Q: What does r2SCAN with HSE06 band edges give for the Si (001)–SrSi interface (remark: this method failed its lab check)?
A: The n-type Schottky barrier height is 0.39 eV and the p-type Schottky barrier height is 0.73 eV.

Q: What does r2SCAN+rVV10 with HSE06 band edges give for Pmn21 WTe2(001) on P-4m2 HgCdTe2(100) [zincblende (110)] (remark: this method failed a lab check: a barrier's change between two metals on one substrate)?
A: The n-type Schottky barrier height is 0.0249 eV and the p-type Schottky barrier height is 0.408 eV.

Task: estimate the r2SCAN with HSE06 band edges result for the ZnO (0001)–YCo$_{5}$ interface (remark: this method failed its lab check).
Answer: n-type Schottky barrier height -0.08 eV and p-type Schottky barrier height 2.58 eV

Task: estimate the r2SCAN with HSE06 band edges result for ScAs on 3C-SiC(001) (remark: this method failed its lab check).
Answer: n-type Schottky barrier height 0.58 eV and p-type Schottky barrier height 1.65 eV

Q: What does r2SCAN with HSE06 band edges give for Cd on SiGe(110)?
A: The n-type Schottky barrier height is 0.859 eV and the p-type Schottky barrier height is 0.175 eV.

As measured, Cu on CdS has a Schottky barrier for electrons of 0.5 eV (300 K, n-type; average where reported values spread).
Q: What does r2SCAN with HSE06 band edges give for the CdS (000$\bar{1}$)–Cu interface (remark: this method failed a lab check: a barrier's change between two contacts on one III–V crystal; this method failed a lab check: a barrier's change between two nitrides or other such compounds on Si or Ge)?
A: The n-type Schottky barrier height is 0.29 eV and the p-type Schottky barrier height is 1.87 eV.

Task: estimate the r2SCAN+rVV10 with HSE06 band edges result for the Rh (111)–pseudobrookite-structured Ta$_{3}$N$_{5}$ (011) interface.
Answer: n-type Schottky barrier height 0.44 eV

Task: estimate the r2SCAN with HSE06 band edges result for the AlN (0001)–ZrIr$_{3}$ interface (remark: this method failed its lab check).
Answer: n-type Schottky barrier height 2.96 eV and p-type Schottky barrier height 2.64 eV